[r²SCAN+U] MgCrV(PO4)2F2 (P1, #1): mean Bader effective charge Q_B of Mg = 1.78 e, mean Bader effective charge Q_B of Cr = 2.03 e, mean Bader effective charge Q_B of V = 2.06 e, mean Bader effective charge Q_B of P = 3.89 e, mean Bader effective charge Q_B of O = -1.52 e, mean Bader effective charge Q_B of F = -0.76 e
[r2SCAN] LaLuO2 (R-3m, #166): mean Bader effective charge Q_B of La = 0.93 e, mean Bader effective charge Q_B of Lu = 2.03 e, mean Bader effective charge Q_B of O = -1.48 e
[r2SCAN] Ti5Ge2As2 (Cmce, #64): mean Bader effective charge Q_B of Ti = 1.27 e, mean Bader effective charge Q_B of Ge = -1.53 e, mean Bader effective charge Q_B of As = -1.64 e
[r²SCAN+rVV10] Ba3Ge4P6 (P21/m, #11): mean Bader effective charge Q_B of Ba = 1.39 e, mean Bader effective charge Q_B of Ge = 0.52 e, mean Bader effective charge Q_B of P = -1.04 e
[r2SCAN] Sc4SnCSb (Cmcm): mean Bader effective charge Q_B of Sc = 1.54 e, mean Bader effective charge Q_B of Sn = -2.01 e, mean Bader effective charge Q_B of C = -2.29 e, mean Bader effective charge Q_B of Sb = -1.87 e
[r²SCAN+U] VO2 (I4/m): mean Bader effective charge Q_B of V = 2.21 e, mean Bader effective charge Q_B of O = -1.10 e
[r²SCAN+rVV10] Rb6MoP4 (P63mc, #186): mean Bader effective charge Q_B of Rb = 0.74 e, mean Bader effective charge Q_B of Mo = 1.01 e, mean Bader effective charge Q_B of P = -1.36 e
[r2SCAN] Sr(N3)F (P21/m, #11): mean Bader effective charge Q_B of Sr = 1.69 e, mean Bader effective charge Q_B of N = -0.28 e, mean Bader effective charge Q_B of F = -0.85 e